## CsCl-type TiBe
PBEsol with the coupling to phonons results
linear specific heat coefficient: 1.14 mJ/(mol K²)

## Sc$_3$BN (No. 156)
PBEsol with the coupling to phonons results
linear specific heat coefficient: 5.21 mJ/(mol K²)

## ZrBeB (No. 187)
PBEsol with the coupling to phonons results
linear specific heat coefficient: 3.63 mJ/(mol K²)

## Zr$_4$CuP (No. 124)
PBEsol with the coupling to phonons results
linear specific heat coefficient: 20.45 mJ/(mol K²)

## Ag$_3$Hg$_2$GaO$_2$ (No. 164)
PBEsol with the coupling to phonons results
linear specific heat coefficient: 4.46 mJ/(mol K²)

## Mo2CuBe3 (R-3m)
PBEsol with the coupling to phonons results
linear specific heat coefficient: 8.87 mJ/(mol K²)

## Zr2Be (I4/mcm)
PBEsol with the coupling to phonons results
linear specific heat coefficient: 15.34 mJ/(mol K²)

## shandite-type Pd$_3$Pb$_2$Se$_2$
PBEsol with the coupling to phonons results
linear specific heat coefficient: 16.20 mJ/(mol K²)

## Pt$_3$PbP (No. 99)
PBEsol with the coupling to phonons results
linear specific heat coefficient: 18.07 mJ/(mol K²)

## Ra3Mg2Hg (P4/mmm)
PBEsol with the coupling to phonons results
linear specific heat coefficient: 12.63 mJ/(mol K²)

## NaCaAg$_2$Te$_4$ (No. 107)
PBEsol with the coupling to phonons results
linear specific heat coefficient: 4.19 mJ/(mol K²)

## Mg2Pt (I4/mcm)
PBEsol with the coupling to phonons results
linear specific heat coefficient: 2.59 mJ/(mol K²)

## BaIn2 (Imma)
PBEsol with the coupling to phonons results
linear specific heat coefficient: 1.83 mJ/(mol K²)

## ScHf$_3$Ti$_2$C (No. 160)
PBEsol with the coupling to phonons results
linear specific heat coefficient: 17.44 mJ/(mol K²)

## CaAu$_2$ (No. 74)
PBEsol with the coupling to phonons results
linear specific heat coefficient: 2.85 mJ/(mol K²)

## AuPbBi (No. 216)
PBEsol with the coupling to phonons results
linear specific heat coefficient: 4.03 mJ/(mol K²)

## ThGa2 (I41/amd)
PBEsol with the coupling to phonons results
linear specific heat coefficient: 0.75 mJ/(mol K²)

## cubic CuSe$_2$
PBEsol with the coupling to phonons results
linear specific heat coefficient: 7.46 mJ/(mol K²)

## PdGaSb (No. 216)
PBEsol with the coupling to phonons results
linear specific heat coefficient: 3.83 mJ/(mol K²)

## 1T-TiSe$_2$ (No. 164)
PBEsol with the coupling to phonons results
linear specific heat coefficient: 3.48 mJ/(mol K²)

## YTh$_2$ (No. 139)
PBEsol with the coupling to phonons results
linear specific heat coefficient: 13.56 mJ/(mol K²)

## Nb$_5$W (No. 65)
PBEsol with the coupling to phonons results
linear specific heat coefficient: 30.42 mJ/(mol K²)

## Zr6AuBi (Pm-3)
PBEsol with the coupling to phonons results
linear specific heat coefficient: 16.94 mJ/(mol K²)

## KCu$_2$S$_2$ (No. 139)
PBEsol with the coupling to phonons results
linear specific heat coefficient: 8.53 mJ/(mol K²)